formula & space group & theory & remark & result \\
\hline
In$_{4}$As$_{3}$P & P$\bar{4}$3m & PBE+D3 & - & volume of the unit cell (8 atoms) 227.4 Å³ \\
K2MgSiTe2S2 & P-421m & r2SCAN & - & unit cell volume (Z = 2) 459.4 Å³; volume per atom 28.71 Å³ \\
LaLuSc2O6 & P4/mmm & SevenNet-0 (machine-learned potential) & - & volume of the conventional unit cell (10 atoms) 131.7 Å³ \\
In$_{4}$GeSe$_{4}$ & Pa$\bar{3}$ & r2SCAN+rVV10 & - & cell volume V (Z = 8) 1984 Å³ \\
Ta$_{4}$CoSi & I422 & r2SCAN & - & unit cell volume (Z = 2) 188.4 Å³; volume per atom 15.70 Å³ \\
AgZr$_{3}$S$_{6}$ & R$\bar{3}$ & r2SCAN & - & unit cell volume (hexagonal axes, Z = 3) 667.8 Å³ \\
Y2Pt2Cu & Immm & r2SCAN+rVV10 & - & volume of the unit cell 198.4 Å³; number of formula units Z 2 \\
Na$_{4}$RhH$_{4}$F & I4/m & r2SCAN & - & volume of the unit cell (20 atoms) 282.4 Å³; volume per atom 14.12 Å³ \\
ThBi$_{3}$ & Pm$\bar{3}$m & PBEsol & - & conventional cell volume 117.0 Å³; number of atoms in the cell 4 \\
Zr$_{2}$Au$_{3}$Zn$_{5}$ & Cmc2$_{1}$ & r2SCAN & - & cell volume 683.6 Å³; number of formula units Z 4; volume per atom 17.09 Å³ \\
Ca2Zn3SeS4 & I-4m2 & HSE06 & - & unit cell volume 490.2 Å³; number of formula units Z 2; volume per atom 24.51 Å³ \\
Mn$_{2}$Fe$_{2}$PtNi$_{3}$ & I4mm & r2SCAN & doubtful: it relaxed to a cell whose proportions differ from the given one's by over 8% & cell volume V (Z = 2) 199.4 Å³ \\
KNbV2O8 & C2/m & r2SCAN+rVV10 & - & volume of the unit cell (24 atoms) 380.9 Å³; volume per atom 15.87 Å³ \\
PtPd$_{3}$ & Cmmm & MS0 & - & unit-cell volume 116.3 Å³; number of atoms in the cell 8 \\
TiO$_{2}$ & P3$_{2}$21 & PBEsol & - & unit cell volume (9 atoms) 177.3 Å³; volume per atom 19.70 Å³ \\
C$_{11}$H$_{13}$N$_{3}$O$_{3}$ & P$\bar{1}$ & r2SCAN+rVV10 & - & volume of the unit cell 543.6 Å³; number of atoms in the cell 60; volume per atom 9.060 Å³ \\
TiNb$_{3}$Al$_{4}$ & Pm & PBEsol & - & unit cell volume 130.5 Å³; number of atoms in the cell 8 \\
IrAuS$_{4}$ & P2/m & r2SCAN & - & cell volume (6 atoms) 113.7 Å³; volume per atom 18.95 Å³ \\
Mg$_{3}$Ir & P6$_{3}$/mmc & r2SCAN & - & cell volume 147.2 Å³; number of atoms in the cell 8 \\
V$_{2}$O$_{5}$ & Fdd2 & PBEsol & - & conventional cell volume (Z = 8) 1172 Å³ \\
Ba$_{2}$ZrPbO$_{6}$ & P4/mmm & PBEsol & - & cell volume (Z = 1) 151.0 Å³ \\
BaCaTi$_{2}$O$_{6}$ & P4mm & PBE & - & unit-cell volume 130.7 Å³; number of atoms in the cell 10 \\
CuI & P4/nmm & vdW-DF-cx & - & cell volume 102.2 Å³; number of formula units Z 2; volume per atom 25.54 Å³ \\
CaCu$_{2}$S$_{2}$ & P$\bar{3}$m1 & r2SCAN+rVV10 & - & unit-cell volume 84.35 Å³; number of formula units Z 1 \\